Calculated properties

Formula	Symmetry	Method	Result
MgTiSiO$_5$	Cc	r²SCAN shifted to the HSE06 gap	b-axis refractive index at 589 nm 1.90; index of refraction at 589 nm approximately perpendicular to the bc-plane 1.90; refractive index at 4° from [001] at a wavelength of 589 nm 2.03
LiLa$_2$CuO$_2$S$_2$	P-4m2	r²SCAN shifted to the HSE06 gap	n$_o$(589 nm) 2.44; refractive index n$_c$ at 589 nm 2.35